DFT results

SrGaGeH [P3m1], electrons / HSE06 + SOC / highest power factor over relaxation time (300 K) 17 ×10¹⁰ W/(m K² s) / highest power factor over relaxation time (600 K) 42 ×10¹⁰ W/(m K² s) / highest power factor over relaxation time (900 K) 74 ×10¹⁰ W/(m K² s)
trigonal TiPtS₂Se₂ [P3̄m1] / rVV10 / density of states within about 0.2 eV of the Fermi level 0.403 states/eV per atom / shear modulus (Hill average) 23.73 GPa / Young's modulus (Hill average) 60.33 GPa / elastic constant C11 124.2 GPa / elastic constant C12 39.19 GPa / elastic constant C13 23.10 GPa
tetragonal BaYCuCoO₅ [P4mm] / r2SCAN+U and HSE06 / electronic permittivity 5.05 / ionic permittivity 11.9 / refractive index 2.25 / birefringence 0.130 / reflectance below the gap 0.148 / electronic polarisability 15.6 Å³ per formula unit
Nb3IrN [Cmcm] / DFT-r2SCAN / mean Bader charge (Nb) 1.24 e / mean Bader charge (Ir) -1.91 e / mean Bader charge (N) -1.80 e
(010)-oriented orthorhombic perovskite SrOsO₃ surface, terminated by O over Os / DFT-r2SCAN / work function 5.03 eV
ScAlO3 perovskite [Pnma], holes / r2SCAN + SOC / Seebeck coefficient at 600 K (doping 1e+18 per cm³) 690 μV/K / Seebeck coefficient at 600 K (doping 1e+19 per cm³) 493 μV/K / Seebeck coefficient at 600 K (doping 1e+20 per cm³) 299 μV/K / Seebeck coefficient at 600 K (doping 1e+21 per cm³) 139 μV/K
triclinic K₂U₃Te₄O₁₈ [P1̄] / DFT-r2SCAN / shear modulus 29.4 GPa / Young's modulus 71.7 GPa / Poisson ratio 0.22 / density 6.10 g/cm³ / hydrostatic bulk modulus 39.8 GPa / universal anisotropy index 1.4
monoclinic RbNaScCl₅ [C2/c] / r2SCAN+rVV10 / quadrupole coupling size (Na) 2.24 MHz / highest NQR line (Na) 1.14 MHz / field gradient Vzz (Sc) 2.31 ×10²¹ V/m² / field gradient's asymmetry (Sc) 0.33 / quadrupole coupling size (Sc) 12.3 MHz / highest NQR line (Sc) 2.61 MHz
(010)-oriented orthorhombic FeNi₄N surface [Cmmm] / DFT-r2SCAN / work function 5.01 eV
tetragonal ZrPd₃ [I4/mmm], lattice fixed to that of TaPd₃ / DFT-PBEsol / resistivity at 300 K 9.5 μΩ cm
Fe4GaAl5 [P4/mmm], spins alternating (110) planes / DFT-PBEsol / density of states within about 0.4 eV of the Fermi level 0.815 states/eV per atom / largest spin moment on one atom 0.708 μB / energy relative to the ferromagnetic start 9.94 meV per Fe atom
orthorhombic Te₂SeO₇ [Pmn2₁] / r2SCAN+rVV10 and r2SCAN / electron Frohlich coupling 3.59 / electron polaron binding 204 meV / electron polaron mass 3.7 m_e / hole Frohlich coupling 4.07 / hole polaron binding 233 meV / hole polaron mass 5.4 m_e
cubic YMgZn₄ [F4̄3m] / DFT-r2SCAN / electrons per atom (filled shells, Y 4d) 3.0 / band centre from the Fermi level (filled shells, Y 4d) -2.26 eV / electrons per atom (filled shells, Zn 3d) 10 / band centre from the Fermi level (filled shells, Zn 3d) -7.67 eV
La2Ni2Ge [Immm] / DFT-r2SCAN / elastic constant (C44) 17.0 GPa / elastic constant (C55) 23.1 GPa / elastic constant (C66) 37.1 GPa
monoclinic ordered Hg₀.₅Zn₀.₅Se [Cm] / PET-MAD-S 1.6 (machine-learned potential) / volume 26.0 Å³/atom
rhombohedral Y₄RhCu₂Zn [R3̄m] / DFT-r2SCAN / plasma frequency 4.41 eV / rms Fermi velocity 5.04 ×10⁵ m/s / resistivity times mean free path 13.3 ×10⁻¹⁶ Ω m² / lowest plasma frequency 4.15 eV / highest plasma frequency 4.53 eV / resistivity times mean free path along best axis 12.6 ×10⁻¹⁶ Ω m²
monoclinic FeTe₂O₅Br [P2₁/c] / revTPSS / lattice constant a 13.489 Å / lattice constant b 6.630 Å / lattice constant c 14.258 Å / cell angle β 108.03 degrees
Mg0.625Ag0.375Te [P63mc], random alloy / r2SCAN+rVV10 / mixing energy 59.3 meV/atom / interaction parameter 0.506 eV per shared site / net spin moment 0.00 μB/atom / density 4.71 g/cm³ / volume above Vegard's law 1.4 %
TaFe2B4 [Immm] / DFT-r2SCAN / log moment slope with log volume 2.38 / hydrostatic bulk modulus 251 GPa
tetragonal Hf₂RuAu₃ [P4mm] / DFT-r2SCAN / bulk modulus 182 GPa
orthorhombic Pd₆AuZn₂ [Fmmm] / DFT-r2SCAN (remark: metallic, and in good metals electrons carry most of the heat) / bulk over shear modulus 3.75 / longitudinal sound speed 4.35 km/s / transverse sound speed 1.93 km/s / mean sound speed 2.18 km/s / Debye temperature 264 K / minimum lattice thermal conductivity 0.76 W/(m K)
triclinic Ba₄Sr₉Ca₂ [P1̄] / DFT-r2SCAN / cohesive energy 1.87 eV/atom / density 2.79 g/cm³
Al2AsSb [Pm] / DFT-r2SCAN / formation energy -0.40 eV/atom
C14H13ClO4 [P-1] / r2SCAN+rVV10 shifted to the HSE06 gap / onset of direct absorption at 1 per μm 3.87 eV / calculated onset above band gap 0.07 eV / onset of direct absorption at 10 per μm 4.39 eV / direct absorption at 589 nm 0.00 per μm / efficiency of an ideal solar cell 0.5 μm thick by direct absorption 0.1 %